| crystal | symmetry | theory | result |
|---|---|---|---|
| SnMo3S5Te3 | P3m1 | rVV10 | unit cell volume (Z = 1) 276.1 Å³ |
| LaCu<sub>2</sub>CmO<sub>4</sub> | P-3m1 | DFT (r2SCAN) | unit cell volume 139.8 Å³; number of atoms in the cell 8 |